Task: estimate the PBEsol+DMFT result for RbMoTeO6 [P312, trigonal].
Answer: electronic heat capacity coefficient γ 7.650 mJ/(mol K²)

Task: estimate the PBEsol+DMFT result for ScCo2Al [Fm-3m, cubic].
Answer: electronic heat capacity coefficient γ 1.232 mJ/(mol K²)

Task: estimate the PBEsol+DMFT result for Pd4In3Sn2Sb [P3m1, trigonal].
Answer: electronic heat capacity coefficient γ 8.39 mJ/(mol K²)

Q: What does PBEsol+DMFT give for the (11-20) facet of NiAs-type CoSb [P6_3/mmc, hexagonal] (t_film = 3.8 Å)?
A: The electronic heat capacity coefficient γ is 11.184 mJ/(mol K²).

Task: estimate the PBEsol+DMFT result for Hf3Zr3PtPd [R3, rhombohedral] ((1,1) superlattice).
Answer: electronic heat capacity coefficient γ 25.776 mJ/(mol K²)

Task: estimate the PBEsol+DMFT result for NbMoCdC [P-3m1, trigonal].
Answer: electronic heat capacity coefficient γ 7.208 mJ/(mol K²)

Task: estimate the PBEsol+DMFT result for BaNdV2O5 [P4/mmm, tetragonal].
Answer: electronic heat capacity coefficient γ 50.940 mJ/(mol K²)

Q: What does PBEsol+DMFT give for the (100) facet of Ir5Rh4 [I4/mmm, tetragonal] (t_film = 4.0 Å)?
A: The electronic heat capacity coefficient γ is 44.091 mJ/(mol K²).